With r2SCAN, we obtain for monoclinic NpMn₂Li₃S₆ in C2/m a magnetic moment of 12.0 μB per formula unit.
Calculations on cubic AlLiCs₂F₆ in Fm-3m with r2SCAN+rVV10 yield a magnetic moment of 0.00 μB per formula unit.
With r2SCAN, we obtain for Ag2Pt2O3 in I41/amd a magnetic moment of 0.00 μB per formula unit.
With HSE06, we obtain for orthorhombic Zr₂MgO₅ in Cmcm a magnetic moment of 0.00 μB per formula unit.
Calculations on tetragonal ScSbSe₂S in I4/m with r2SCAN+rVV10 yield a magnetic moment of 0.00 μB per formula unit.
With r2SCAN, we obtain for tetragonal beryllium silicon nitride in P-4m2 a magnetic moment of 0.00 μB per formula unit.
Calculations on orthorhombic NiPtFe₃Mn in Pmm2 with HSE06 (remark: another spin order may be lower) yield a magnetic moment of 13.93 μB per formula unit.
Calculations on hexagonal Pt₂B in P6₃/mmc with SCAN yield a magnetic moment of 0.00 μB per formula unit.